{"compound": "Ce7IrBr12", "space_group": "R-3", "method": "r²SCAN+U", "worst-axis ρ0λ [×10⁻¹⁶ Ω m²]": 240, "spin polarisation of the current [%]": -88}
{"compound": "CoNi3Ir2", "space_group": "Fddd", "method": "DFT (r2SCAN)", "Co local moment [Bohr magnetons]": 1.94, "Ir local moment [Bohr magnetons]": 0.56}
{"compound": "Sc3Mg", "space_group": "Immm", "method": "DFT (r2SCAN)", "interband ε2 at 3 eV": 6.9, "interband ε2 at 5 eV": 4.5}
{"compound": "InP/GaSb0.75As0.25, (001) orientation, at the in-plane lattice constant of InP", "method": "HSE06 + SOC", "conduction band offset (GaSb0.75As0.25 relative to InP) [eV]": 0.303, "valence band offset (InP relative to GaSb0.75As0.25) [eV]": -1.053, "computed energy gap of InP [eV]": 1.384, "computed energy gap of GaSb0.75As0.25 [eV]": 0.634}
{"compound": "Pu2Br3F", "space_group": "C2/m", "method": "r²SCAN+U", "net spin moment with SOC [μB per formula unit]": 11.75}
{"compound": "SrAg4Si2", "space_group": "Cmmm", "method": "DFT (r2SCAN)", "worst-axis ρ0λ [×10⁻¹⁶ Ω m²]": 15.3}
{"compound": "LaFe2PN", "space_group": "Cmcm", "method": "DFT (r2SCAN)", "elastic modulus c44 [GPa]": 79.5, "elastic modulus c55 [GPa]": 92.4, "elastic modulus c66 [GPa]": 91.0}
{"compound": "Th2Co2Au", "space_group": "Cmmm", "method": "DFT (r2SCAN)", "⟨q_Bader⟩(Th) [e]": 1.43, "⟨q_Bader⟩(Co) [e]": -0.85, "⟨q_Bader⟩(Au) [e]": -1.17}
{"compound": "vacancy-ordered double perovskite Cs2SnBr6", "method": "r²SCAN0", "computed min. direct gap [eV]": 3.60}
{"compound": "Bi4(BO3)4(O2)", "space_group": "P-1", "method": "DFT (r2SCAN)", "NV (300 K) [cm⁻³]": 8.2e+19, "valence-band separation Ev1 − Ev2 within the VBM spin channel [eV]": 0.03, "absolute VBM↑–VBM↓ separation [eV]": 0.03}
{"compound": "AuO", "space_group": "C2/m", "method": "DFT (r2SCAN)", "remark": "doubtful: the gap is so narrow that the bands may be crossed or inverted", "computed VBM–CBM gap [eV]": 0.14}
{"compound": "SrCrSn(PO4)3", "space_group": "R-3", "method": "r²SCAN+U", "remark": "has imaginary modes", "softest phonon mode frequency (negative if unstable) [cm-1]": -33, "phonon cutoff frequency [cm-1]": 1241, "frequency of the highest longitudinal optical (LO) mode at the Γ point [cm-1]": 1241}
{"compound": "NdZnPO", "space_group": "R-3m", "method": "DFT (r2SCAN)", "cv at 298 K [kJ/(kg K)]": 0.343}
{"compound": "Ca2Rh3NiGa4", "space_group": "P-4m2", "system": "neutral Ga on the Rh site (4-fold site), 30-atom supercell, elemental reference states", "method": "rev-vdW-DF2", "remark": "doubtful: it includes the strain energy of another functional's geometry", "formation enthalpy [eV]": 1.16}
{"compound": "Cr2HfS4", "space_group": "C2/m", "system": "at 300 K", "method": "DFT (r2SCAN)", "size of cubic forces relative to harmonic forces in per cent for classical thermal motion": 20, "percentage contribution of four-phonon processes to the scattering of heat-carrying phonons": 5, "percentage of lattice thermal conductivity from wave-like tunnelling": 5}
{"compound": "C12H19BiN2O4S", "space_group": "Pc", "method": "r²SCAN+rVV10", "electron effective mass at 17° from the c axis [m_0]": 3.8, "electron effective mass at 17° from the normal to the bc plane [m_0]": 7.4, "effective mass of electrons along the crystallographic b axis [m_0]": 12}
{"compound": "Ba2LaRuO6", "space_group": "R-3", "system": "substitutional As on the O site, 1 in every 18 substituted", "method": "DFT-PBEsol", "remark": "not the ground state", "substitution energy [eV]": 4.83}
{"compound": "stannite Cu2CdGeSe4", "space_group": "I-42m", "system": "substitutional In on the Cd site", "method": "hybrid DFT (HSE06)", "charge-state transition level (+/0) referenced to the VBM [eV]": 0.85, "charge-state transition level (+/0) under the CBM [eV]": 0.00}
{"compound": "Ti2VIr", "space_group": "P42/mmc", "method": "DFT (r2SCAN)", "incompressibility [GPa]": 199}
{"compound": "LaAgOSe", "space_group": "P4/nmm", "method": "DFT (r2SCAN)", "electric field gradient (EFG) Vzz at oxygen nuclei [×10²¹ V/m²]": 0.32, "η of the EFG at O": 0.00, "absolute value of the nuclear quadrupole coupling constant of oxygen [MHz]": 0.196, "highest pure quadrupole resonance frequency of oxygen [MHz]": 0.059, "electric field gradient (EFG) Vzz at selenium nuclei [×10²¹ V/m²]": 9.08, "η of the EFG at Se": 0.00}
{"compound": "Au(100)/BaZnOS(010)", "method": "r²SCAN+rVV10", "shortest interatomic distance across the interface [Å]": 2.53, "interface dipole (ID) [eV]": 0.967}
{"compound": "PbS2", "space_group": "P63mc", "method": "HSE06+D3", "magnetic moment per atom [μ_B/atom]": 0.00}
{"compound": "GaInS2", "space_group": "R-3m", "method": "MACE-MPA-0 (machine-learned potential)", "elastic constant C44 [GPa]": 13.19, "Poisson's ratio from the Hill-averaged bulk and shear moduli": 0.346, "speed of sound (longitudinal, polycrystalline) [km s⁻¹]": 3.999, "vt (polycrystal) [km s⁻¹]": 1.940, "Debye temperature from elastic constants [K]": 232.7}
{"compound": "Pt(111)/cubic ZrO2(111)", "method": "r²SCAN+rVV10", "remark": "this method failed a lab check: work of separation", "interface separation energy [J/m2]": 1.27}